crystal, symmetry, method, remark, formation energy from the elements [eV atom⁻¹], measured
In33As28S7, R3, r2SCAN+rVV10, -, -0.4, -
InGaN2, P-4m2, HSE06, -, -0.2, -
Ga4Se3S2, C2/m, HSE06, doubtful: it includes the strain energy of another functional's geometry, -0.5, -
Ba3IrO6, C2/m, vdW-DF-cx, doubtful: it includes the strain energy of another functional's geometry, -2.3, -
Cr2CoGa, P4/mmm, r2SCAN, -, 0.0, -
MoNbSeTe3, P3m1, r2SCAN+rVV10, doubtful: it includes the strain energy of another functional's geometry, -0.5, -
BiTi2O4, C2/m, r2SCAN, -, -2.7, -
Na2AlGaS4, I-4, PET-OMat-S (machine-learned potential), -, -1.1, -
Sr2CoGe, R3m, optB88-vdW, doubtful: it includes the strain energy of another functional's geometry, -0.3, -
AgCd2GaS4, I-42m, HSE06, -, -0.7, -
Ca2Pb4Te3Se3, Pmmm, LDA, doubtful: it includes the strain energy of another functional's geometry, -0.8, -
Li2UO3, Cmmm, r2SCAN+U, -, -2.8, -
TaTiSi, P-62m, r2SCAN, -, -0.7, -
ScPdSi, Pnma, r2SCAN, -, -1.0, -
Zr7Sn16TcO48, P-31m, r2SCAN, -, -2.3, -
ZrTaS4, P2/m, r2SCAN+D4, -, -1.5, -
Au2GeSe3, Imm2, PBEsol, -, 0.0, -
KAuBa2Sb2, P-6m2, SevenNet-l3i5 (machine-learned potential), -, -0.6, -
TiAl3, R-3m, r2SCAN, -, -0.1, "TiAl3 (γ, I4/mmm): formation enthalpy -142.3 kJ/mol"
CsAsPo2, R-3m, r2SCAN+rVV10, -, -0.3, -
Ti2MoGa2, P4/mbm, PBEsol, -, -0.4, -
TiReB, P-62m, r2SCAN, -, -0.6, -
CdBr3, C2, WC, doubtful: it includes the strain energy of another functional's geometry, -0.7, -
RbAlBr6, P1, PBEsol, -, -1.2, -